First-principles data

At the r2SCAN level, the (110) surface of Al2GeS (I-42d) shows a surface ionization energy of 5.2 eV.
According to r²SCAN+rVV10, the (0001) surface of hexagonal Ge2Sb2Te5 (P-3m1) (ending in Te over Sb, from the bulk band edges) has a surface ionization energy of 4.5 eV.
At the HSE06 level, the (10-1) surface of AgMn(PO4)2 (C2/m) (outermost layer O, subsurface O and 2 O, from the bulk band edges) shows a surface ionization energy of 9.0 eV.
According to HSE06, the (01-18) surface of ordered Cd0.5Zn0.5Te (R3m) (outermost layer CdZnTe, subsurface Te, from the bulk band edges) has a surface ionization energy of 5.5 eV.
According to HSE06, the (10-2) surface of C10H14N2O8P2Zn2 (P21/c) (outermost layer H (out of ZnH), subsurface C (out of CPO), N, H, C and H, from the bulk band edges) has a surface ionization energy of 7.5 eV.
At the SCAN+rVV10 level, a two-dimensional crystal of InSbSSe2 (remark: doubtful) shows an ionization energy of 5.5 eV.
According to r²SCAN+D3(BJ), a two-dimensional crystal of MgTe (R-3m) (4 monolayers) has a surface ionization energy of 5.8 eV.
According to r2SCAN, the (110) surface of Ag3FeF8 (P1) (outermost layer Ag, subsurface F, from the bulk band edges) has a surface ionization energy of 7.0 eV.
According to HSE06, the (0001) surface of LaInTeO6 (P312) (outermost layer a half layer of La, subsurface 3 O, from the bulk band edges) has a surface ionization energy of 6.1 eV.
At the HSE06 level, the (310) surface of AgTaO(SeO3)2 (Cmcm) (outermost layer OSe (out of O2Se), subsurface 2 O, a half layer of Ag, Se, 2 O, O (out of O2Se) and Ta2O2, from the bulk band edges) shows a surface ionization energy of 6.3 eV.
According to r²SCAN+U, the (110) surface of Ba2NiWO6 (Fm-3m) (outermost layer 2 O, subsurface Ba2NiWO2, from the bulk band edges) has a surface ionization energy of 6.4 eV.
At the HSE06 level, the (11-20) surface of YCuZnAs2 (P3m1) (outermost layer YCuZnAs2, subsurface YCuZnAs2, from the bulk band edges) shows a surface ionization energy of 4.0 eV.
At the vdW-DF2 level, the (010) surface of In2Ga3N3As2 (Cm) (7.2-Å-thick slab) shows a surface ionization energy of 5.4 eV.
At the HSE06 level, the (101) surface of GdZnAsO (P4/nmm) (ending in As over ZnO, from the bulk band edges) shows a surface ionization energy of 5.0 eV.
According to r2SCAN, the (001) surface of YSe2 (P21/c) (outermost layer YSe2, subsurface YSe2, from the bulk band edges) has a surface ionization energy of 4.7 eV.
According to r²SCAN+D3(BJ), the O_F defect (site 2 of 6) in a sheet of ZnBi2F12 (x_O = 2.78%) has an ionization energy of 10.2 eV.